DFT results

## MnMoV6 (space group R-3m)
DFT (r2SCAN) results
net magnetization: 0.0 μ_B/atom

## K2Na2Te4Ti (space group C222), -2% (100) biaxial strain
MACE-MPA-0+D3(BJ) (machine-learned potential) results
remark: without LO-TO splitting
ω_max(Γ): 300 cm-1

## Ba3LaS4 (space group P2/c), at 600 K
r2SCAN+rVV10 results
frequency below which phonons contribute 50% of κL in 100 nm grains: 54 cm-1
frequency below which phonons contribute 90% of κL in 100 nm grains: 77 cm-1

## CdLiPTe4 (space group I-4), -2.4% strain along the [110] axis, no transverse cell relaxation
hybrid DFT (HSE06) results
minimum optical phonon frequency ω_min at the Γ point (imaginary modes negative): 27.64 cm-1

## CdZnTe2 (space group Cm)
r2SCAN and r2SCAN+rVV10 results
n (E ∥ b): 2.729
RI for light linearly polarised in the direction θ = 35° (from z), φ = 180° (from x): 2.737
RI for light linearly polarised in the direction θ = 55° (from z), φ = 0° (from x): 2.759

## 4H-silicon carbide, complex of a vacancy on the C sublattice and Sc replacing Si
DFT (r2SCAN) results
binding energy Eb for Sc_Si^{-1} + V_C^{+2} -> (Sc_Si–V_C)^{+1} (positive if bound): 2.53 eV
binding energy Eb for Sc_Si^{-1} + V_C^{+1} -> (Sc_Si–V_C)^{0} (positive if bound): 2.61 eV
binding energy Eb for Sc_Si^{-1} + V_C^{0} -> (Sc_Si–V_C)^{-1} (positive if bound): 2.37 eV
binding energy Eb for Sc_Si^{-1} + V_C^{-1} -> (Sc_Si–V_C)^{-2} (positive if bound): 2.32 eV

## Sr2CeHfAs4 (space group P2/m)
r2SCAN+rVV10 shifted to the HSE06 gap results
refractive index n (λ → ∞): 4.12
high-frequency relative permittivity: 17.0
optical constant n at 589 nm: 3.17
optical anisotropy Δn in the long-wavelength limit: 0.624
birefringence Δn at 589 nm: 0.264
photon energy at which the direct absorption coefficient reaches 1 μm⁻¹: 0.70 eV

## LaSeSn (space group P4/nmm)
r2SCAN+rVV10 results
worst-axis ρ0λ: 118 ×10⁻¹⁶ Ω m²

## AgIn8Y2 (space group P4/mmm)
DFT (r2SCAN) results
perceptual lightness L*: 87
color coordinate a*: 1
color parameter b*: 2
C*ab: 2

## CdLaPd (space group P-62m)
DFT (r2SCAN) results
spectral width of the indefinite-permittivity range: 0.00 eV
average interband ε₂ between 800 and 2500 nm: 36

## F3NbO3Ta (space group R3m)
DFT (r2SCAN) results
net magnetization: 0.0 μ_B/atom

## MgPbSSe (space group Cm)
DFT (r2SCAN) results
hole conductivity effective mass (directional harmonic mean): 0.359 m_e

## CoMn2O6 (space group C2/m)
DFT (r2SCAN) results
remark: not the ground state; doubtful: it includes the strain energy of another functional's geometry
ΔEf: -1.6 eV/atom

## Bi3Rh3O11 (space group Pn-3)
DFT (r2SCAN) results
crystal density: 9.12 g/cc
signed distance to the hull of all other phases (positive above): -14 meV/atom
cohesive energy Ec: 4.29 eV/atom
electronic DOS g(EF): 0.18 per eV per atom

## Am3CmZr4O14 (space group R-3m)
DFT (r2SCAN) results
energy above hull (E_hull): 0.0 meV/atom
cohesive energy Ec: 6.90 eV/atom
crystal density: 8.57 g/cc
net magnetisation: 11 μB per formula unit
E_form (SOC): -3.586 eV/atom

## Cl4Cs2F2Rh (space group C2/m)
hybrid DFT (HSE06) results
calculated smallest direct band-gap energy Eg,dir: 1.79 eV

## CdI2-type vanadium(II) chloride, T = 600 K
r2SCAN+U+rVV10 results
median mean free path of heat carriers: 15 nm
median speed of heat-carrying phonons: 2.7 km/s
median relaxation time of heat-carrying phonons: 4.6 ps

## La3SnO6 (space group Cmc21), electrons
r2SCAN+SOC results
remark: The undoped crystal's own electrons and holes change the coefficient by 10 μV/K or more up to 10²⁰ per cm³ at 300 K, up to 10²⁰ at 600 K and up to 10²¹ at 900 K, and the second set's often at heavier doping and lower temperature too. Those values, of which some even have their sign reversed, hang on the overlap, and on giving electrons and holes the same relaxation time. r2SCAN can close a real gap. HSE06 gives these bands no gap
thermopower at 300 K for a doping level of 1e+18 cm⁻³: 0 μV/K
thermopower at 300 K for a doping level of 1e+19 cm⁻³: -2 μV/K
thermopower at 300 K for a doping level of 1e+20 cm⁻³: -14 μV/K
thermopower at 300 K for a doping level of 1e+21 cm⁻³: 3 μV/K

## I2NiTe (space group P2_1/m)
hybrid DFT (HSE06) results
calculated band gap: 0.7 eV

## C3CaS6Ta6 (space group C2/m)
DFT (r2SCAN) results
Fermi-level DOS including spin-orbit effects: 0.22 per eV per atom
cohesive energy including spin-orbit coupling: 6.70 eV/atom

## AgInTe3Zn (space group Cm), Li replacing Zn, growth conditions most conducive to defect formation
r2SCAN+rVV10 with HSE06 band edges results
defect formation energy at the valence band maximum (q = 0): 0.45 eV
defect formation energy at the valence band maximum (q = -1): 0.48 eV

## Pt2SiTi (space group Cmcm)
DFT (r2SCAN) results
mean Pt Bader volume: 20.2 Å3
mean Ti Bader volume: 10.0 Å3
mean Si Bader volume: 9.7 Å3

## Ruddlesden–Popper Ba3Hf2S7 (space group I4/mmm), shear strain of +1.2% between the [110] and [001] directions
DFT (r2SCAN) results
electron band mass: 0.28 m_e

## GaNi4Pt4 (space group I4/mmm)
GAM results
remark: doubtful: it includes the strain energy of another functional's geometry
ΔEf: -0.2 eV/atom